Calculated properties

## BiU₂N₂ (space group I4/mmm, #139)
r2SCAN results
total spin moment: 3.07 μB/formula unit

## Al₈CrW₁₁O₄₈ (space group P2, #3)
r2SCAN results
magnetic moment: 0.00 μB per formula unit

## ZnNiZrO₅ (space group Pbam, #55)
r2SCAN+U results
net moment: 0.00 μB/formula unit

## VCrIr₆ (space group P4/mmm, #123)
HSE06 results
remark: another spin order may be lower
magnetic moment: 1.68 μB/formula unit

## LiBa₂Au (space group R3m, #160)
r2SCAN results
net magnetic moment: 0.00 μB/formula unit

## trilithium bismuthide (space group Fm3̄m, #225)
HSE06+D3 results
magnetic moment: 0.00 μB/formula unit

## EuNp(PO₄)₂ (space group P1̄, #2)
r2SCAN results
total magnetic moment per formula unit: 10.00 μB

## LiCu7In8S16 (space group I-4)
r2SCANh results
total spin moment: 0.00 μB per formula unit

## monoclinic Ga2S3 (space group Cc)
HSE06 results
total spin moment: 0.00 μB per formula unit

## LiSrPbReO₆ (space group R3, #146)
r2SCAN results
net moment per formula unit: 0.00 μB

## BaMg3Au (space group Pm-3m)
r2SCAN results
magnetic moment: 0.89 μB per formula unit

## gittinsite (CaZrSi₂O₇)
r2SCAN results
total spin moment: 0.00 μB/formula unit

## AlIrO₃ (space group P6₃/mmc, #194)
r2SCAN results
total magnetic moment: 0.00 μB/formula unit

## Ba₃Tm₂O₆ (space group R3̄c, #167)
HSE06 results
remark: 4f moments left out
magnetic moment: 0.00 μB per formula unit

## SrMoF₆ (space group I4/m, #87)
vdW-DF-C09 results
remark: other calculations of this phase find no net moment
total spin moment per formula unit: 2.0 μB

## RbLaCuO₃ (space group C2/m, #12)
r2SCAN+U results
total magnetic moment: 0.00 μB/formula unit

## MgZnSb₂ (space group P4/nmm, #129)
r2SCAN+rVV10 results
magnetic moment per formula unit: 0.00 μB

## Na3La2(BO3)3 (space group Amm2)
r2SCAN results
net moment: 0.00 μB/formula unit

## Cs₂MoOCl₅ (space group I4mm, #107)
r2SCAN results
remark: another spin order may be lower
total magnetic moment: 1.00 μB per formula unit

## Pr₄Co₃O₁₀ (space group P2₁/c, #14)
r2SCAN+U results
remark: 4f moments left out; the magnetic order is undecided
total spin moment: 7.00 μB per formula unit

## Rh₃Sn₂ (space group P6̄m2, #187)
r2SCAN results
total magnetic moment: 0.00 μB/formula unit

## Hf₄TlPbB₆ (space group P3m1, #156)
r2SCAN results
total magnetic moment: 0.00 μB/formula unit

## Ag₂HgSiSe₄ (space group Pmn2₁, #31)
HSE06 results
magnetic moment per formula unit: 0.00 μB

## MgNiTa4O12 (space group Cmmm)
PBE0 results
net moment per formula unit: 0.00 μB

## TlNiS (space group P4/nmm, #129)
r2SCAN+rVV10 results
remark: the magnetic order is undecided
net moment: 0.40 μB/formula unit

## TiTa₃Co₇Cu (space group P3m1, #156)
r2SCAN results
remark: another spin order may be lower
magnetic moment: 8.63 μB/formula unit

## lanarkite (dilead oxide sulfate)
r2SCAN results
total magnetic moment: 0.00 μB per formula unit

## TlAsCl₄ (space group P1̄, #2)
r2SCAN+rVV10 results
net magnetic moment: 0.00 μB/formula unit

## Cu4Co3GaO8 (space group R-3m)
r2SCAN+U results
magnetic moment: 0.00 μB per formula unit

## NbFeSi2 (space group Pbam)
r2SCAN results
total spin moment: 0.00 μB per formula unit

## Ba₃Ge₁₅Si₈ (space group R3c, #161)
r2SCAN results
net magnetic moment: 0.00 μB per formula unit

## FePd2Ni (space group I4/mmm)
BLYP results
net magnetic moment: 4.42 μB/formula unit